crystal & space group & theory & result \\
\hline
CsLiUCl$_6$ & P312, No. 149 & r²SCAN+U & J$_s$ 0.074 T \\
CoTi2WN5 & P1 & r2SCAN meta-GGA & J$_s$ 0.00 T; magnetic energy difference ΔE = E$_{other}$ − E$_{FM}$ (lowest-energy other order) -12 meV per magnetic atom \\
Ni$_6$Rh$_2$Pt & C2/m, No. 12 & r2SCAN meta-GGA & J$_s$ 0.79 T; spin polarization P at the Fermi energy -65 % \\
Ti$_5$AuZn$_6$ & Immm, No. 71 & r2SCAN meta-GGA & J$_s$ 0.062 T; spin polarization P at the Fermi energy 3 % \\
KLi$_6$PtO$_6$ & R$\bar{3}$m, No. 166 & r2SCAN meta-GGA & J$_s$ 0.085 T; spin polarization P at the Fermi energy -100 % \\
Ra$_2$V$_3$HP$_6$O$_{22}$ & P$\bar{1}$, No. 2 & r²SCAN+U & J$_s$ 0.16 T \\
Ca$_2$ZnRuO$_6$ & C2/m, No. 12 & r2SCAN meta-GGA & J$_s$ 0.20 T; spin polarization P at the Fermi energy 100 % \\
Rb$_5$Au$_2$I & I4/mcm, No. 140 & r2SCAN meta-GGA & J$_s$ 0.031 T; spin polarization P at the Fermi energy 15 % \\